Simulation summary

## trigonal dilithium hexafluorozirconate (P-31m, No. 162)
r2SCAN+rVV10 results
cell volume (9 atoms): 96.93 Å³